DFT results

Within PET-OMAD-S (machine-learned potential), B2 titanium aluminide is found to have a conventional cell volume of 31.29 Å³ and a number of atoms in the cell of 2.
Within r²SCAN+SOC, AuTa5 in Cmmm, No. 65 is found to have a unit cell volume (Z = 2) of 212.3 Å³ and a volume per atom of 17.69 Å³.
Within HSE, PbGeSeO6 in P312, No. 149 is found to have a cell volume of 115.2 Å³ and a number of formula units Z of 1.
SnGeSi4 in Cm was studied in LDA, where its cell volume V equals 261.5 Å³ and its number of formula units Z equals 2.
Ge2Sb2Se5 in Cm was studied in PET-MAD-S 1.6 (machine-learned potential), where its unit cell volume equals 493.5 Å³ and its number of formula units Z equals 2.
Pb3Sn2Se5 in I4/mmm was studied in vdW-DF2, where its cell volume equals 644.8 Å³ and its number of formula units Z equals 2.
cubic calcium stannate was studied in r²SCAN, where its cell volume V (5 atoms) equals 65.13 Å³.
Within BEEF-vdW, Bi2SrLi4 in R-3m, No. 166 is found to have a volume of the unit cell (hexagonal axes, 21 atoms) of 524.9 Å³.
IrMgP in Pnma, No. 62 was studied in r²SCAN, where its cell volume (Z = 4) equals 177.6 Å³.
Within r²SCAN+rVV10, Pt2MoSe6 in C2/m, No. 12 is found to have a volume of the unit cell of 389.5 Å³, a number of atoms in the cell of 18 and a volume per atom of 21.64 Å³.
Mg3Be in P63/mmc was studied in PET-OMAD-S (machine-learned potential), where its cell volume (8 atoms) equals 146.4 Å³.
Within r²SCAN+rVV10, TlAgAcBr5 in C2/c is found to have a unit-cell volume (Z = 4) of 1139 Å³ and a volume per atom of 35.59 Å³.
KPbFe2O3F3 in Pmc21 was studied in r²SCAN+U, where its conventional cell volume equals 256.6 Å³ and its number of atoms in the cell equals 20.
Sn3Sr2BaO9 in P-3m1, No. 164 was studied in PBE+D3(BJ), where its cell volume V (Z = 1) equals 212.6 Å³.
high-cristobalite aluminum phosphate was studied in r²SCAN, where its cell volume (Z = 4) equals 420.2 Å³ and its volume per atom equals 17.51 Å³.
Within r²SCANh, Bi2UO6 in P-3m1 is found to have a unit cell volume of 123.8 Å³ and a number of formula units Z of 1.
VTeF2 in P2/c, No. 13 was studied in r²SCAN+U+rVV10, where its volume of the conventional unit cell equals 147.7 Å³ and its number of formula units Z equals 2.
Ti2SnSiO8 in Pmmm was studied in SevenNet-0 (machine-learned potential), where its cell volume equals 127.4 Å³, its number of formula units Z equals 1 and its volume per atom equals 10.62 Å³.
Within LDA, AlIn2As3 in I-4m2, No. 119 is found to have a conventional cell volume of 305.9 Å³, a number of formula units Z of 2 and a volume per atom of 25.49 Å³.
FeCo5Pt6 in Cmmm was studied in EAM (force field), where its unit cell volume equals 308.7 Å³ and its number of atoms in the cell equals 24.
Within LDA, ordered Cd0.5Zn0.5Te in P3m1, No. 156 is found to have a volume of the conventional unit cell (4 atoms) of 121.4 Å³.
Within optB86b-vdW, A15 SnV3 is found to have a volume of the conventional unit cell of 119.4 Å³, a number of formula units Z of 2 and a volume per atom of 14.93 Å³.
Within r²SCAN+U, Co3Cr(PO4)4 in Pm is found to have a unit cell volume (Z = 1) of 264.5 Å³.
Within PET-MAD-S 1.6+D3(BJ) (machine-learned potential), Ti2Pt2GeSi in P-4m2 is found to have a cell volume V (6 atoms) of 101.5 Å³.
B3 zinc oxide was studied in vdW-DF, where its conventional cell volume (8 atoms) equals 102.9 Å³ and its volume per atom equals 12.87 Å³.
AgYbGe in P-62m, No. 189 was studied in BEEF-vdW, where its volume of the unit cell equals 195.8 Å³ and its number of formula units Z equals 3.
CuHo3SiS7 in P6_3, No. 173 was studied in r²SCAN, where its unit cell volume equals 474.5 Å³, its number of atoms in the cell equals 24 and its volume per atom equals 19.77 Å³.
Within r²SCAN, Li2KAs in R-3m, No. 166 is found to have a unit cell volume (hexagonal axes, 12 atoms) of 283.9 Å³ and a volume per atom of 23.66 Å³.
Within MACE-MPA-0 (machine-learned potential), Co3CrV2Ta6 in Immm, No. 71 is found to have a conventional cell volume of 355.7 Å³ and a number of atoms in the cell of 24.
Within GGA-PBEsol, hexagonal cadmium telluride is found to have a cell volume V (Z = 2) of 136.9 Å³.
Ir4N in Pm-3m, No. 221 was studied in GGA-PBEsol, where its cell volume (5 atoms) equals 65.47 Å³.
NiIn8Ga7Sb16 in Fmm2 was studied in r²SCAN+rVV10, where its unit cell volume (Z = 4) equals 3974 Å³.